DFT results

According to r2SCAN+rVV10 with HSE06 band edges, the CaTa4O11(11-20)/CaMg2N2(0001) heterojunction has a valence band lineup (film measured from the substrate) of -1.97 eV and a conduction band lineup (film measured from the substrate) of -0.32 eV.